Formula, Symmetry, System, Functional, Remark, Result, lab value
Ag2SeO4, #70, Se 3d5/2 XPS peak, hybrid DFT (HSE06), -, binding energy from the valence band top 57.26 eV, -
NbWMo2Si8, Pmmm, -, HSEsol, -, volume 13.4 Å³/atom, -
InPS3, #36, -, MACE-MPA-0+D3(BJ) (machine-learned potential), without LO-TO splitting, highest zone-center phonon frequency 387 cm-1, -
Ba2Ag5In3, Ibam, -, DFT (r2SCAN), -, mean Bader basin volume (Ba) 28.4 Å³; mean Bader basin volume (Ag) 25.8 Å³; mean Bader basin volume (In) 25.9 Å³, -
CdSnGeZnO4, #6, +4.5% shear strain between [010] and [001], PBE0+SOC, -, calculated smallest direct gap 2.826 eV; energy relative to the unstrained cell 1.610 meV/atom; shear stress 0.769 GPa, -
AlGa3P4, #115, +0.75% biaxial strain in the (001) plane, BEEF-vdW, -, calculated band gap 1.65 eV, -
CoSrF4, #88, -, r2SCAN+U, -, nearest neighbours (Co–F) 1.95 Å; nearest neighbours (Sr–F) 2.47 Å, -
AlNiCoTa, #216, -, DFT (r2SCAN), -, density 10.30 g/cm³; cohesive energy 5.67 eV/atom; states at Fermi level 0.396 per eV per atom, -
ZnAgPO4, #14, "substitutional Li on the Zn site (LiZn), in the growth that favours it most", r2SCAN with HSE06 band edges, further charges may be stable, formation energy with Fermi level at valence band top (charge 0) 0.86 eV; formation energy with Fermi level at valence band top (charge -1) 2.26 eV, -
Ga3Co2Ni, #123, -, hybrid DFT (HSE06), -, volume 11.6 Å³/atom, -
CrFeF6, #148, -, r2SCAN+U, -, mean phonon frequency (Fe) 278 cm-1; mean phonon frequency (Cr) 339 cm-1; mean phonon frequency (F) 318 cm-1, -
Tl2TaRb5As4, #62, -, r2SCAN+rVV10, -, field gradient Vzz (Ta) -3.69 ×10²¹ V/m²; field gradient's asymmetry (Ta) 0.62; quadrupole coupling size (Ta) 283 MHz; highest NQR line (Ta) 58.2 MHz, -
BaC4O4, #140, at 300 K, DFT (r2SCAN), -, cubic forces at classical thermal displacements percent of harmonic 13; four phonon percent of heat carrying phonons scattering 14; tunnelling percent of conductivity 5, -
SnGeSSe, #11, "atomically thin sheet, 1 layer", r2SCAN+rVV10, -, cleavage energy 0.45 J/m2, -
SnIr2Mg, #123, -, DFT (r2SCAN), -, states at the Fermi level 0.31 per eV per atom, -
(10-2)-oriented Ga6S7 surface, #11, -, r2SCAN+rVV10, perhaps lowered by a distortion, surface energy 0.38 J/m2, -
Na on GaP(110), -, -, r2SCAN with HSE06 band edges, this method failed a lab check: a barrier's change between two contacts on one III–V crystal; this method failed a lab check: a barrier's change between two nitrides or other such compounds on Si or Ge, electron barrier 1.03 eV; hole barrier 1.21 eV, "Na on GaP: Schottky barrier for holes = 1.1 eV ((110) face, laterally homogeneous, image-force corrected, I/V)"
LaFrF4, #62, -, DFT (r2SCAN), -, nearest neighbours (La–F) 2.32 Å; nearest neighbours (Fr–F) 2.92 Å, -
PdGa5, I4/mcm, "Ni substituting for Pd, 1 in 4", r2SCAN+rVV10, doubtful: it includes the strain energy of another functional's geometry, substitution energy 0.40 eV, -
Be2SnSiAs4, I-4, electrons, r2SCAN with spin–orbit coupling, "The undoped crystal's own electrons and holes change the coefficient by 10 μV/K or more up to 10¹⁸ per cm³ at 900 K, and the second set's often at heavier doping and lower temperature too. Those values hang on the gap, and on giving electrons and holes the same relaxation time. r2SCAN usually makes a gap too narrow. HSE06 gives these bands a gap of 1.20 eV", Seebeck coefficient at 900 K (doping 1e+18 per cm³) -499 μV/K; Seebeck coefficient at 900 K (doping 1e+19 per cm³) -349 μV/K; Seebeck coefficient at 900 K (doping 1e+20 per cm³) -189 μV/K; Seebeck coefficient at 900 K (doping 1e+21 per cm³) -119 μV/K, -
TiCu2O5, #12, -, DFT (r2SCAN), -, formation energy -1.51 eV/atom, -
Pt2PdSrO6, #65, -, HSE06 with spin–orbit coupling, -, "undoped Seebeck coefficient (a, 900 K) -182 μV/K; undoped Seebeck coefficient (b, 900 K) -734 μV/K; undoped Seebeck coefficient (c, 900 K) 248 μV/K", -
Cu2ScAlO2Te2, #99, -, DFT (PBEsol), -, density of states within about 0.2 eV of the Fermi level 0.239 states/eV per atom, -
NbTa2P3, #155, -, DFT (PBEsol), -, elastic constant C33 436.1 GPa; elastic constant C44 209.8 GPa; Poisson's ratio (Hill average) 0.244; longitudinal speed of sound in a polycrystal 6.266 km/s; transverse speed of sound in a polycrystal 3.648 km/s; elastic Debye temperature 483.1 K, -
CdMgTe2, #6, -, r2SCAN+rVV10, -, electron density of states mass 0.16 m_e; effective density of conduction states at 300 K 1.6e+18 per cm³; distance to the next conduction band 0.66 eV; hole mass 0.69 m_e; hole density of states mass 1.1 m_e; effective density of valence states at 300 K 2.8e+19 per cm³, -
CaGe2P2, #166, -, r2SCAN+rVV10, -, volume 20.4 Å³/atom, -
In2HgCu2S5, #8, at 300 K, DFT (r2SCAN), -, median speed (heat carriers along the best direction) 1.3 km/s; median lifetime (heat carriers along the best direction) 6.4 ps, -
Ga4InAgS4Se4, #111, +2.25% shear strain between [110] and [001], WC, -, calculated smallest direct gap 0.638 eV, -
Fm-3m HfO2(111) with a F-43m InSb(111)A overlayer, -, -, r2SCAN+rVV10, -, work of separation 0.42 J/m²; shortest distance across 2.39 Å, -
C2H12Fe2N2O10P2, #14, -, r2SCAN+U+rVV10, -, bulk modulus 60 GPa, -
KSbH2Br8, #2, -, r2SCAN+rVV10, -, distance to the next valence band 0.02 eV, -
VZrS4, #8, -, rVV10, -, lowest optical phonon at the zone centre (negative if imaginary) 88.74 cm⁻¹, -